According to r2SCAN+D3(BJ)-ATM+SOC, YPd4Cu2Si in R-3m has a volume of the unit cell (hexagonal axes) of 361.3 Å³ and a number of formula units Z of 3.

According to HSE06, MgCd₂Hg₂S₅ in R3m, #160 has a volume of the unit cell (hexagonal axes) of 754.8 Å³ and a number of formula units Z of 3.